Computed values

With DFT-r2SCAN, we obtain for Ca6 O8 Sn1 (#225) a mean longitudinal polar phonon of 70 meV.
With r²SCAN+rVV10 and r²SCAN, we obtain for Ag1 In1 Mg2 Se4 (#8) an elastic constant (C11) of 66.6 GPa, an elastic constant (C12) of 35.9 GPa, an elastic constant (C13) of 36.4 GPa, an elastic constant (C22) of 71.2 GPa, an elastic constant (C23) of 39.9 GPa and an elastic constant (C33) of 65.2 GPa.